DFT results

ordered PbZr0.625Ti0.375O3 (Pm, no. 6); HSE06 with spin-orbit coupling; spin splitting at the bottom of the conduction band with the HSE06 hybrid functional 1 meV; CBM k-linear spin-splitting strength (HSE06+SOC) 0.12 eV Å; relative weight of the Rashba component in the HSE06 conduction-band-edge spin texture 84 %; uniaxial spin fraction at the CB edge (HSE06) 65 %; HSE06-calculated overall uniaxial share of spin polarisation at the conduction band edge 62 %; ΔE_valley (VBM, HSE06) 0.000 meV
LiBiHgAl2Te3 (Pmm2); HSE06 with spin-orbit coupling; spin splitting at the bottom of the conduction band with the HSE06 hybrid functional 38 meV; CBM k-linear spin-splitting strength (HSE06+SOC) 2.65 eV Å; relative weight of the Rashba component in the HSE06 conduction-band-edge spin texture 16 %; uniaxial spin fraction at the CB edge (HSE06) 86 %; HSE06-calculated overall uniaxial share of spin polarisation at the conduction band edge 81 %; ΔE_valley (VBM, HSE06) 0.000 meV